Computed values

r2SCAN gives hexagonal Mg₃CoPd₂Sn₃ (#189) a cobalt 3d density of states at the Fermi energy per eV per cobalt atom of 0.82, a palladium 4d density of states at the Fermi energy per eV per palladium atom of 0.12, a tin 5s density of states at the Fermi energy per eV per tin atom of 0.051 and a tin 5p density of states at the Fermi energy per eV per tin atom of 0.33.
r2SCAN predicts that rhombohedral Ni₃Ga₂Al₂ (#166) has a nickel 3d density of states at the Fermi energy per eV per nickel atom of 0.45, a gallium 4s density of states at the Fermi energy per eV per gallium atom of 0.069, a gallium 4p density of states at the Fermi energy per eV per gallium atom of 0.23 and an aluminum 3p density of states at the Fermi energy per eV per aluminum atom of 0.26.
r2SCAN predicts that trigonal TaV₃Ga₂C₂ (#156) has a tantalum 5d density of states at the Fermi energy per eV per tantalum atom of 0.48, a vanadium 3d density of states at the Fermi energy per eV per vanadium atom of 1.06, a gallium 4s density of states at the Fermi energy per eV per gallium atom of 0.004, a gallium 4p density of states at the Fermi energy per eV per gallium atom of 0.15 and a carbon 2p density of states at the Fermi energy per eV per carbon atom of 0.053.
r2SCAN gives La3Ag2Sn4 (C2/m) a lanthanum 5d density of states at the Fermi energy per eV per lanthanum atom of 0.59, a lanthanum 4f density of states at the Fermi energy per eV per lanthanum atom of 0.066, a silver 4d density of states at the Fermi energy per eV per silver atom of 0.042, a tin 5s density of states at the Fermi energy per eV per tin atom of 0.020 and a tin 5p density of states at the Fermi energy per eV per tin atom of 0.22.
r2SCAN+rVV10 gives BaYNiTe3 (C2/m) a barium 5d density of states at the Fermi energy per eV per barium atom of 0.041, an yttrium 4d density of states at the Fermi energy per eV per yttrium atom of 0.13, a nickel 3d density of states at the Fermi energy per eV per nickel atom of 1.02, a tellurium 5s density of states at the Fermi energy per eV per tellurium atom of 0.003 and a tellurium 5p density of states at the Fermi energy per eV per tellurium atom of 0.11.
r2SCAN+rVV10 predicts that monoclinic La₄GeTeS₂ (#10) has a sulfur 3p density of states at the Fermi energy per eV per sulfur atom of 0.048.
r2SCAN+rVV10 predicts that AgBiTe2 (R-3m) has a silver 4d density of states at the Fermi energy per eV per silver atom of 0.012, a bismuth 6s density of states at the Fermi energy per eV per bismuth atom of 0.008, a bismuth 6p density of states at the Fermi energy per eV per bismuth atom of 0.023, a tellurium 5s density of states at the Fermi energy per eV per tellurium atom of 0.001 and a tellurium 5p density of states at the Fermi energy per eV per tellurium atom of 0.041.
r2SCAN gives tetragonal Zr₄PdGa (#97) a zirconium 4d density of states at the Fermi energy per eV per zirconium atom of 1.20, a palladium 4d density of states at the Fermi energy per eV per palladium atom of 0.24, a gallium 4s density of states at the Fermi energy per eV per gallium atom of 0.028 and a gallium 4p density of states at the Fermi energy per eV per gallium atom of 0.31.
r2SCAN gives orthorhombic Pd₃Au₄Bi (#71) a palladium 4d density of states at the Fermi energy per eV per palladium atom of 0.45, a gold 5d density of states at the Fermi energy per eV per gold atom of 0.11, a bismuth 6s density of states at the Fermi energy per eV per bismuth atom of 0.11 and a bismuth 6p density of states at the Fermi energy per eV per bismuth atom of 0.61.
r2SCAN gives orthorhombic LaAu₅Ga₂ (#71) a lanthanum 5d density of states at the Fermi energy per eV per lanthanum atom of 0.56, a lanthanum 4f density of states at the Fermi energy per eV per lanthanum atom of 0.11, a gold 5d density of states at the Fermi energy per eV per gold atom of 0.087, a gallium 4s density of states at the Fermi energy per eV per gallium atom of 0.073 and a gallium 4p density of states at the Fermi energy per eV per gallium atom of 0.46.
r2SCAN gives orthorhombic Au₄In₃Ge (#25) a gold 5d density of states at the Fermi energy per eV per gold atom of 0.071, an indium 5s density of states at the Fermi energy per eV per indium atom of 0.10, an indium 5p density of states at the Fermi energy per eV per indium atom of 0.28, a germanium 4s density of states at the Fermi energy per eV per germanium atom of 0.066 and a germanium 4p density of states at the Fermi energy per eV per germanium atom of 0.47.
r2SCAN gives orthorhombic V₂CrPd₆ (#69) a vanadium 3d density of states at the Fermi energy per eV per vanadium atom of 1.00, a chromium 3d density of states at the Fermi energy per eV per chromium atom of 0.89 and a palladium 4d density of states at the Fermi energy per eV per palladium atom of 0.36.
r2SCAN gives cubic Ba₂LaPdO₆ (#225) a barium 5d density of states at the Fermi energy per eV per barium atom of 0.095, a lanthanum 5d density of states at the Fermi energy per eV per lanthanum atom of 0.039, a lanthanum 4f density of states at the Fermi energy per eV per lanthanum atom of 0.047, a palladium 4d density of states at the Fermi energy per eV per palladium atom of 1.65 and an oxygen 2p density of states at the Fermi energy per eV per oxygen atom of 0.57.
r2SCAN gives orthorhombic TbRhGe₂ (#71) a terbium 5d density of states at the Fermi energy per eV per terbium atom of 0.32, a rhodium 4d density of states at the Fermi energy per eV per rhodium atom of 0.26, a germanium 4s density of states at the Fermi energy per eV per germanium atom of 0.021 and a germanium 4p density of states at the Fermi energy per eV per germanium atom of 0.17.
r2SCAN predicts that MnPd7 (Cmmm) has a manganese 3d density of states at the Fermi energy per eV per manganese atom of 0.13 and a palladium 4d density of states at the Fermi energy per eV per palladium atom of 0.88.
r2SCAN gives cubic NiPdZnIn (#216) a nickel 3d density of states at the Fermi energy per eV per nickel atom of 0.68, a palladium 4d density of states at the Fermi energy per eV per palladium atom of 0.24, a zinc 3d density of states at the Fermi energy per eV per zinc atom of 0.009, an indium 5s density of states at the Fermi energy per eV per indium atom of 0.063 and an indium 5p density of states at the Fermi energy per eV per indium atom of 0.44.
r2SCAN gives tetragonal Sr₂Au₄Ga₃Al (#115) a strontium 4d density of states at the Fermi energy per eV per strontium atom of 0.50, a gold 5d density of states at the Fermi energy per eV per gold atom of 0.095, a gallium 4s density of states at the Fermi energy per eV per gallium atom of 0.044, a gallium 4p density of states at the Fermi energy per eV per gallium atom of 0.56 and an aluminum 3p density of states at the Fermi energy per eV per aluminum atom of 0.47.
r2SCAN predicts that cubic Pt₃In₈Ga (#221) has a platinum 5d density of states at the Fermi energy per eV per platinum atom of 0.17, an indium 5s density of states at the Fermi energy per eV per indium atom of 0.083, an indium 5p density of states at the Fermi energy per eV per indium atom of 0.29, a gallium 4s density of states at the Fermi energy per eV per gallium atom of 0.032 and a gallium 4p density of states at the Fermi energy per eV per gallium atom of 0.33.
r2SCAN gives Ta2Mn3Fe (R-3m) a tantalum 5d density of states at the Fermi energy per eV per tantalum atom of 0.75, a manganese 3d density of states at the Fermi energy per eV per manganese atom of 0.84 and an iron 3d density of states at the Fermi energy per eV per iron atom of 0.63.
r2SCAN gives Ti6IrPd5 (Immm) a titanium 3d density of states at the Fermi energy per eV per titanium atom of 1.06, an iridium 5d density of states at the Fermi energy per eV per iridium atom of 0.22 and a palladium 4d density of states at the Fermi energy per eV per palladium atom of 0.22.
r2SCAN gives In5Sn (R32) an indium 5s density of states at the Fermi energy per eV per indium atom of 0.13, an indium 5p density of states at the Fermi energy per eV per indium atom of 0.31, a tin 5s density of states at the Fermi energy per eV per tin atom of 0.080 and a tin 5p density of states at the Fermi energy per eV per tin atom of 0.51.
r2SCAN gives monoclinic Ca₂Mg₃Ga₂ (#12) a calcium 3d density of states at the Fermi energy per eV per calcium atom of 0.57, a gallium 4s density of states at the Fermi energy per eV per gallium atom of 0.038 and a gallium 4p density of states at the Fermi energy per eV per gallium atom of 0.67.
r2SCAN predicts that rhombohedral CaZn₃ (#166) has a calcium 3d density of states at the Fermi energy per eV per calcium atom of 0.57 and a zinc 3d density of states at the Fermi energy per eV per zinc atom of 0.007.
r2SCAN predicts that orthorhombic HfIrAl₂ (#63) has a hafnium 5d density of states at the Fermi energy per eV per hafnium atom of 0.69, an iridium 5d density of states at the Fermi energy per eV per iridium atom of 0.32 and an aluminum 3p density of states at the Fermi energy per eV per aluminum atom of 0.21.